DFT results

formula & symmetry & functional & magnetic moment [μB per formula unit] \\
\hline
Co1 Fe2 Ge1 & P4/mmm & r²SCAN+SOC & 6.46 \\